{"formula": "orthorhombic BaMnO2Se", "sg": "Cmcm", "xc": "r²SCAN", "remark": "may be too low, without LO-TO splitting", "phonon cutoff frequency [1/cm]": 676}
{"formula": "orthorhombic MgAlBO4", "sg": "Pnma", "xc": "r²SCAN", "phonon cutoff frequency [1/cm]": 1223, "highest longitudinal-optic mode frequency at the Brillouin zone centre [1/cm]": 1223, "mean phonon frequency [1/cm]": 546, "Debye characteristic temperature from the first moment of the phonon spectrum [K]": 1047, "width of the widest forbidden frequency range between phonon bands [1/cm]": 35, "ZPE [meV per atom]": 101.5}
{"formula": "FrCaH3", "sg": "Pm-3m", "xc": "r²SCAN", "phonon cutoff frequency [1/cm]": 1203, "highest longitudinal-optic mode frequency at the Brillouin zone centre [1/cm]": 1067, "mean phonon frequency [1/cm]": 474, "Debye characteristic temperature from the first moment of the phonon spectrum [K]": 910, "width of the widest forbidden frequency range between phonon bands [1/cm]": 241, "ZPE [meV per atom]": 88.2}